We ran DFT-PBEsol on MgZn3Hf4N8 [C2, monoclinic] and found that its m_e* is 0.63 m₀. When RhSbSe3 [Pnma, orthorhombic] is calculated with DFT-r2SCAN, the m_e* is 0.64 m₀. When SrAsH [R3m, rhombohedral] is calculated with r²SCAN+rVV10, the m_e* is 0.37 m₀. We ran r²SCAN-L on ZnAl2Se4 [R-3m, rhombohedral] (+2% biaxial strain parallel to (0001)) and found that its m_e* is 0.19 m₀. When Rb2AgRhBr6 [P-3m1, trigonal] is calculated with r²SCAN+rVV10, the m_e* is 1.00 m₀. We ran r²SCAN+rVV10 on WMoTeSe3 [P3m1, trigonal] and found that its m_e* is 0.77 m₀. When Ag3ReBr2F6 [C2/m, monoclinic] is calculated with DFT-r2SCAN, the m_e* is 12.00 m₀. When KCuPdF6 [P2, monoclinic] is calculated with DFT-r2SCAN, the m_e* is 34.00 m₀. When SnSO3 [P2_1/m, monoclinic] is calculated with DFT-PBEsol, the m_e* is 0.64 m₀. We ran mTASK on Mg2CdBN3 [P6_3/mmc, hexagonal] and found that its m_e* is 0.17 m₀. We ran DFT-r2SCAN on TlBiF6 [R-3, rhombohedral] and found that its m_e* is 1.62 m₀. When C14H10BrNO2 [P-1, triclinic] is calculated with r²SCAN+rVV10, the m_e* is 2.60 m₀. We ran DFT-PBEsol on MgZn3Se4 [P-43m, cubic] and found that its m_e* is 0.11 m₀. When GeSe2 [P4_12_12, tetragonal] (under +1.5% shear between [100] and [001]) is calculated with DFT-PBEsol, the m_e* is 0.56 m₀. When GdCmV2O8 [I-4m2, tetragonal] is calculated with DFT-r2SCAN, the m_e* is 1.20 m₀. We ran r²SCAN+rVV10 on Cs2LiAmCl6 [Fm-3m, cubic] and found that its m_e* is 6.90 m₀. We ran DFT (LDA) on MgZn3Hg2S5Se [Cm] and found that its m_e* is 0.09 m₀. We ran rev-vdW-DF2 on In2SeS [P2_1/m, monoclinic] and found that its m_e* is 0.08 m₀. When RbCuUSe3 [Cmcm] is calculated with r²SCAN+rVV10, the m_e* is 3.00 m₀. We ran r²SCAN+rVV10 on NaSr3Cl7 [Cmcm, orthorhombic] and found that its m_e* is 0.46 m₀. We ran MS1 on Al2S2Te [I4_1md, tetragonal] and found that its m_e* is 0.55 m₀. When Y3In3USe8 [R-3m, rhombohedral] is calculated with r²SCAN+rVV10, the m_e* is 9.20 m₀. When Li2CaP2O7 [R32] is calculated with DFT-r2SCAN, the m_e* is 0.62 m₀. We ran DFT-r2SCAN on Na2BaV2O7 [R32, rhombohedral] and found that its m_e* is 8.20 m₀.